Calculated properties

Compound  Space group  Functional  Result
ZrSi2N4  Pm  MACE-MPA-0 (machine-learned potential)  cell volume (Z = 2) 173.7 Å³
In2Ga2Se3Te  Cm  SevenNet-0+D3(BJ) (machine-learned potential)  cell volume 455.7 Å³; number of atoms in the cell 16